DFT results

DFT (r2SCAN) run on Ba5ZnAl5 (P-6m2) finished: average volume per atom = 32.6 Å³ per atom
rVV10 run on C5H5NTe3 (P-1, No. 2) finished: average volume per atom = 15.1 Å³ per atom
r²SCAN+rVV10 run on NaGaTe2 (I4/mcm, No. 140) finished: average volume per atom = 28.3 Å³ per atom
PBE0 run on Mg2Zr3O8 (C2/m, No. 12) finished: average volume per atom = 12.9 Å³ per atom
r²SCAN+rVV10 run on CaGeTe2 (P4/mmm, No. 123) finished: average volume per atom = 29.4 Å³ per atom
DFT (PBEsol) run on ordered Mg0.6Hg0.4O (I4/mmm, No. 139) finished: average volume per atom = 11.8 Å³ per atom
DFT (r2SCAN) run on ScRu4Ge4 (I4/mmm, No. 139) finished: average volume per atom = 15.5 Å³ per atom
r²SCAN+rVV10 run on RbCdSb (P63/mmc, No. 194) finished: average volume per atom = 36.3 Å³ per atom